DFT results

V2MoSi [P42/mmc] by DFT (LDA) (remark: doubtful: the average over energy may be far from the value at the Fermi level itself, and can even change the other way) -> DOS near E_F (about ±0.4 eV) 0.821 states/eV per atom
CaMn₂PuO₆ [R3, no. 146] by hybrid DFT (HSE06) -> computed electronic band gap 0.00 eV
MnFeNi6 [P4/mmm] by r2SCAN + spin-orbit coupling -> magnetocrystalline anisotropy constant -0.059 MJ/m³, magnetic anisotropy energy (MAE) -0.0041 meV per magnetic atom, spin magnetization 1.44 T
ordered Ac₂Se₁.₅S₀.₅Te [Cm, no. 8], -0.5% uniaxial strain along [010] by hybrid DFT (HSE06) -> computed minimum vertical band gap 3.036 eV
Rb₃LiZn₂F₉ [P3̄m1, no. 164] by hybrid DFT (HSE06) -> computed spin-resolved band gap (one channel) 8.21 eV
TeSO₄ [Cc, no. 9], tellurium-site manganese by the study of a defect (r2SCAN, along one configuration coordinate) -> full width at half height of the defect luminescence band at 300 K 0.77 eV, total Huang-Rhys (HR) factor of the defect centre 21.0
yttrium orthosilicate (Y₂SiO₅) [P2₁/c, no. 14], yttrium-site zirconium, site 4e at 0.03 0.13 0.23 by r2SCAN with HSE06 band edges -> E_ZPL (hole capture, initial charge 0) 5.20 eV, reorganisation energy λ for hole capture by a centre of charge 0 1.20 eV, average phonon energy for hole capture in charge state 0 65 meV, Huang–Rhys factor (lower bound) for hole capture in the 0 charge state 18.5, classical activation energy for non-radiative capture of a hole by the defect with charge 0 3.36 eV, luminescence peak if a centre of charge 0 captures a hole radiatively 4.01 eV
Sb₂SeS₂ [Pnma, no. 62] by r2SCAN+rVV10 -> mean atomic volume 28.1 Å^3/atom
Ca2AlCrF10 [P-1] by hybrid DFT (HSE06) -> maximum local spin moment 2.853 Bohr magnetons, CaCrF₅–CaAlF₅ mixing energy (C2/c endmembers as reference) 0.747 meV/atom
Ca4SeS3 [P2/c], at 300 K by DFT (r2SCAN) -> κ_lat 9.0 W m⁻¹ K⁻¹, κ_L (isotopically pure) 9.3 W m⁻¹ K⁻¹, lattice thermal conductivity of a polycrystal with 100 nm grains 5.3 W m⁻¹ K⁻¹, lattice thermal diffusivity α_L 5.6 mm²/s, volumetric heat capacity at constant volume 1.62 MJ/(m³ K), heat-capacity-weighted mean anharmonic linewidth relative to frequency (%) 0.76
CsPbP [P63mc] by r2SCAN+rVV10 -> incompressibility 26 GPa
BaSr₄Au₂O₈ [I4/mmm, no. 139] by DFT (r2SCAN) -> specific isochoric heat capacity c_v at T = 298 K 0.315 J/(g K)